{"formula": "Na6MnBr6Cl2", "sg": "Fm-3m", "xc": "r2SCAN+U+rVV10", "mean-field estimate of the ordering temperature [K]": 1.3, "θCW [K]": -3.9, "magnon bandwidth [meV]": 0.27}